Computed values

Q: What does DFT (r2SCAN) give for Zn2PCl (Pna21)?
A: The r2SCAN-calculated ε_inf is 5.38.

Task: estimate the DFT (r2SCAN) result for SrGa2AsH2 (Cm).
Answer: r2SCAN-calculated ε_inf 9.85

Q: What does DFT (r2SCAN) give for SnCaN₂ (R3̄m, no. 166)?
A: The r2SCAN-calculated ε_inf is 6.64.

Task: estimate the DFT (r2SCAN) result for silver perrhenate (AgReO₄) (I4₁/amd, no. 141).
Answer: r2SCAN-calculated ε_inf 3.61

Q: What does DFT (r2SCAN) give for lead scandium antimonate (Pb₂ScSbO₆) (R3, no. 146)?
A: The r2SCAN-calculated ε_inf is 5.33.

Task: estimate the DFT (r2SCAN) result for beta-K2SO4-type cesium selenate.
Answer: r2SCAN-calculated ε_inf 2.57

Task: estimate the DFT (r2SCAN) result for Al₂PbS₄ (I422, no. 97).
Answer: r2SCAN-calculated ε_inf 6.28

Task: estimate the DFT (r2SCAN) result for niobium pentoxide (Nb₂O₅) (Pbam, no. 55).
Answer: r2SCAN-calculated ε_inf 6.22

Task: estimate the DFT (r2SCAN) result for Ba₄RbSb₃O (I4/mcm, no. 140).
Answer: r2SCAN-calculated ε_inf 6.94

Task: estimate the DFT (r2SCAN) result for Sr2BiTaO6 (P21/c).
Answer: r2SCAN-calculated ε_inf 5.01

Q: What does DFT (r2SCAN) give for monoclinic lithium zirconate?
A: The r2SCAN-calculated ε_inf is 3.87.

Task: estimate the DFT (r2SCAN) result for tetragonal SrSnO3 (I4/mcm).
Answer: r2SCAN-calculated ε_inf 3.96